formula; space group; method; remark; result
YHfRh2; P4/mmm; r²SCAN; -; product of resistivity and electron mean free path along the least favourable axis 11.2 ×10⁻¹⁶ Ω m²
ZnMn5Cl12; C2/m; r²SCAN+U+rVV10; -; average electron effective mass 1.60 m_e
TlHIF7; P-1; r²SCAN; -; "average net Bader charge per Tl atom 0.94 e; average net Bader charge per H atom 0.74 e; average net Bader charge per I atom 3.19 e; average net Bader charge per F atom -0.70 e"
YTaRu2; P4/mmm; r²SCAN; -; "Y 4d projected DOS at the Fermi level (states/eV per Y atom) 0.23; Ta 5d projected DOS at the Fermi level (states/eV per Ta atom) 0.25; Ru 4d projected DOS at the Fermi level (states/eV per Ru atom) 0.37"
La5Co2Au2; P-1; r²SCAN; -; total DOS at the Fermi energy calculated with SOC 0.75 per eV per atom
Ti4Mo2Al3; C2/m; r²SCAN; -; "shear modulus μ 63.1 GPa; E 165 GPa; Poisson ratio (ν) 0.30; density 5.36 g/cc; modulus of hydrostatic compression 140 GPa; elastic anisotropy index Aᵁ 0.77"
TlFeS2; C2/m; HSE06; -; "ε_∞ 6.74; RI 2.60; Δn 0.376; optical reflectivity at photon energies below E_g 0.197; electronic polarizability volume 15.4 Å³ per formula unit"
film of tetragonal ZnSnAs2 (100) on cubic GaAs (100), lattice match 2; -; r²SCAN+rVV10 with dielectric-dependent hybrid r²SCAN band edges; not checked against measurements; "barrier height for holes going from ZnSnAs2 to GaAs 0.14 eV; barrier height for electrons going from GaAs to ZnSnAs2 -0.58 eV"